r2SCAN+rVV10 with HSE06 band edges gives Cl(S) in diantimony trisulfide (C2/m, monoclinic) (site 4i at 0.43 0 0.15, in the growth that favours it most) a formation energy (EF = Eg/2) of 0.32 eV.
r2SCAN gives Fe2Ni (Pnma) a total magnetic moment per atom of 2.1 μB/atom.
r2SCAN+U predicts that CaZnCoF6 (P-31c) (at 300 K) has a lattice thermal conductivity κL of 5.3 W/(m·K), a monoisotopic lattice thermal conductivity of 5.3 W/(m·K), a κ_lat (grain size 100 nm) of 4.0 W/(m·K), a lattice thermal diffusivity of 1.9 mm²/s, an isochoric heat capacity Cv of 2.76 MJ/(m³ K) and a heat-capacity-weighted anharmonic linewidth (% of frequency) of 2.7.
r2SCAN predicts that Pd₄CaP₂ (P4₂/mnm, tetragonal) has a partial DOS of Ca 3d states at EF per eV and Ca atom of 0.31, a partial DOS of Pd 4d states at EF per eV and Pd atom of 0.43 and a partial DOS of P 3p states at EF per eV and P atom of 0.64.